Simulation summary

Within DFT-PBEsol, Nb2Au (P4/nmm) is found to have a resistivity at 300 K of 29.2 μΩ cm.
Within DFT (r2SCAN), Rb3PO3S (R3c) is found to have a quadrupole coupling size (S) of 24.8 MHz and a highest NQR line (S) of 12.4 MHz.
Within r2SCAN with HSE06 band edges, antisite Tm on the Ti sublattice in pyrochlore Ti2Tm2O7 (remark: 4f levels left out) is found to have a transition level above valence band (+3/+2) of 0.51 eV and a transition level below conduction band (+3/+2) of 3.90 eV.
TiNb14Al (P4/mmm) was studied in DFT (r2SCAN), where its states at the Fermi level per eV per atom of its element (Ti 3d) equals 1.60, its states at the Fermi level per eV per atom of its element (Nb 4d) equals 1.14 and its states at the Fermi level per eV per atom of its element (Al 3p) equals 0.36.
C9H20N2O4 (Cmc21) was studied in r2SCAN+rVV10, where its mean Bader basin volume (C) equals 8.1 Å³, its mean Bader basin volume (H) equals 5.8 Å³, its mean Bader basin volume (O) equals 16.3 Å³ and its mean Bader basin volume (N) equals 7.8 Å³.
Within DFT (r2SCAN), ReLaSrN4 (P21/m) is found to have an electron density of states mass of 2.3 m_e, an effective density of conduction states at 300 K of 8.7e+19 per cm³, a distance to the next conduction band of 0.26 eV, a hole mass of 7.8 m_e, a hole density of states mass of 9.9 m_e and an effective density of valence states at 300 K of 7.9e+20 per cm³.
Within r2SCAN+rVV10, amorphous Sb49Te29Se22 (remark: a learned potential made the glass; this method failed its lab check; its conductivities tend to be low) is found to have a Allen-Feldman thermal conductivity (100 K) of 0.157 W/(m K), a Allen-Feldman thermal conductivity (150 K) of 0.165 W/(m K), a Allen-Feldman thermal conductivity (200 K) of 0.167 W/(m K), a Allen-Feldman thermal conductivity (250 K) of 0.169 W/(m K), a Allen-Feldman thermal conductivity (400 K) of 0.170 W/(m K) and a Allen-Feldman thermal conductivity (500 K) of 0.171 W/(m K).
CaSb2Te4 (R-3m) was studied in r2SCAN+rVV10, where its mean Bader basin volume (Ca) equals 14.7 Å³, its mean Bader basin volume (Sb) equals 25.7 Å³ and its mean Bader basin volume (Te) equals 41.1 Å³.
Zr4Rh3Pt (Pm) was studied in DFT (r2SCAN) (remark: metallic, and in good metals electrons carry most of the heat), where its bulk over shear modulus equals 4.00, its longitudinal sound speed equals 4.70 km/s, its transverse sound speed equals 2.03 km/s, its mean sound speed equals 2.30 km/s, its Debye temperature equals 259 K and its minimum lattice thermal conductivity equals 0.70 W/(m K).
Within DFT (r2SCAN), Be5Cu15Mg13(001) (Cm) is found to have an adsorption energy of OH by r2SCAN of -1.62 eV, an adsorption energy of Cl by r2SCAN of -1.87 eV and an adsorption energy of Cl less that of OH by r2SCAN of -0.24 eV.
Rh4ScLa2Si3 (P-4m2) was studied in DFT (r2SCAN) (remark: metallic, and in good metals electrons carry most of the heat), where its bulk over shear modulus equals 2.75, its longitudinal sound speed equals 5.25 km/s, its transverse sound speed equals 2.60 km/s, its mean sound speed equals 2.92 km/s, its Debye temperature equals 329 K and its minimum lattice thermal conductivity equals 0.84 W/(m K).
Within DFT (r2SCAN), Sc6MnGa2 (P-62m) is found to have a shear modulus of 44.0 GPa, a Young's modulus of 109 GPa, a Poisson ratio of 0.24, a density of 4.05 g/cm³, a hydrostatic bulk modulus of 69.6 GPa and a universal anisotropy index of 0.46.
S on Te's site in tetradymite (Bi2Te2S) (R-3m) (in the growth that favours it most) was studied in r2SCAN+rVV10 with HSE06 band edges, where its formation energy with Fermi level at valence band top (charge 0) equals 0.18 eV.
SnCdCu2Te4 (I-42m) (uniaxial strain ∥ [100]: +1.5%) was studied in DFT (r2SCAN) (remark: doubtful: the gap is so narrow that the bands may be crossed or inverted), where its calculated smallest direct gap equals 0.126 eV.
IrY2Ge6 (Cmce) was studied in DFT (r2SCAN), where its electrons per atom (filled shells, Ge 4p) equals 2.8 and its band centre from the Fermi level (filled shells, Ge 4p) equals -3.45 eV.
Within r2SCAN+U, KCrV2O7 (P2/c) (remark: without LO-TO splitting) is found to have a top optical phonon of 1046 cm⁻¹.
Within r2SCAN+rVV10 with HSE06 band edges, Mg replacing Tb in Tb2BaS4 (Pnma) (4c site (0.07, 0.25, 0.39)) (remark: further charges may be stable; 4f levels left out) is found to have a transition level above valence band (+1/-1) of 0.47 eV and a transition level below conduction band (+1/-1) of 2.11 eV.
Ga2ZnS4 (P-42m) was studied in DFT (r2SCAN), where its lattice thermal conductivity along a at 300 K by the Boltzmann equation in r2SCAN equals 16.68 W/(m K), its lattice thermal conductivity along b at 300 K by the Boltzmann equation in r2SCAN equals 16.68 W/(m K), its lattice thermal conductivity along c at 300 K by the Boltzmann equation in r2SCAN equals 14.13 W/(m K), its free path beyond which half of the heat is carried at 300 K by the Boltzmann equation in r2SCAN equals 130.5 nm, its mean lattice thermal conductivity with one isotope of each element at 300 K by the Boltzmann equation in r2SCAN equals 16.52 W/(m K) and its share of the heat-carrying phonons' scattering that is by four-phonon collisions at 300 K by the Boltzmann equation in r2SCAN equals 7.5 %.
Within DFT (r2SCAN), Ga4Mn3 (C2/m) is found to have an elastic constant (C44) of 70.8 GPa, an elastic constant (C55) of 56.7 GPa, an elastic constant (C66) of 57.3 GPa, an elastic constant (C15) of -3.6 GPa, an elastic constant (C25) of 2.2 GPa and an elastic constant (C35) of 8.0 GPa.
RhNiAg2O4 (P2/m) was studied in r2SCAN+U, where its volume equals 12.3 Å³ per atom.
Within r2SCAN+rVV10, hexagonal Sc5Si3 (10-10) deposited on cubic MgTe2 (110) is found to have a shortest distance across of 2.73 Å and an interface dipole of -1.03 eV.
Within hybrid DFT (HSE06), ordered PdSn0.25Si0.75 (Pm) is found to have a calculated band gap of 0.00 eV.
Within DFT (r2SCAN), In3Mg2Y(103) (Pmmm) is found to have a work function of 3.80 eV.
Within DFT (r2SCAN), Sr2PO4I (P21/c) is found to have an electron Frohlich coupling of 3.07, an electron polaron binding of 100 meV, an electron polaron mass of 0.79 m_e, a hole Frohlich coupling of 7.38 and a mean longitudinal polar phonon of 31 meV.
AuCu4Gd (F-43m) was studied in DFT (r2SCAN), where its plasma frequency equals 3.95 eV, its rms Fermi velocity equals 4.24 ×10⁵ m/s, its resistivity times mean free path equals 15.2 ×10⁻¹⁶ Ω m² and its spin polarisation of current equals -5 %.
theta-TaN (P-6m2) (at 300 kelvin) was studied in DFT (r2SCAN), where its frequency below which heat is carried (50%) equals 174 cm-1 and its frequency below which heat is carried (90%) equals 222 cm-1.
K3BaAc2O6 (C2/m) was studied in DFT (r2SCAN), where its electrons per atom (filled shells, Ac 5f) equals 0.5, its band centre from the Fermi level (filled shells, Ac 5f) equals -0.99 eV, its electrons per atom (filled shells, O 2p) equals 5.0 and its band centre from the Fermi level (filled shells, O 2p) equals -1.05 eV.
InGaTi5Sb7 (R3m) was studied in DFT (r2SCAN), where its density of states within about 0.4 eV of the Fermi level equals 0.568 states/eV per atom, its spin polarisation near the Fermi level equals -3.87 % and its largest spin moment on one atom equals 1.215 μB.
Within DFT (r2SCAN), ordered Sn0.5Ge0.25Si0.25 (I-42d) is found to have an energy above hull of 91 meV/atom, a cohesive energy of 3.68 eV/atom, a density of 5.02 g/cm³ and a formation energy with spin-orbit coupling of 0.092 eV/atom.
Within hybrid DFT (HSE06), Y replacing Ca adjacent to La replacing Ca in cubic CaF2 is found to have a transition level above valence band (+2/+1) of 7.94 eV and a transition level below conduction band (+2/+1) of 1.51 eV.
PtSi64 (P-43m) was studied in DFT (r2SCAN), where its electrons per atom (filled shells, Pt 5d) equals 9.2, its band centre from the valence band top (filled shells, Pt 5d) equals -4.03 eV, its electrons per atom (filled shells, Si 3p) equals 2.8 and its band centre from the valence band top (filled shells, Si 3p) equals -3.82 eV.
MgGeN2 (Cm) was studied in DFT-PBEsol, where its mean electron mass equals 0.21 electron masses.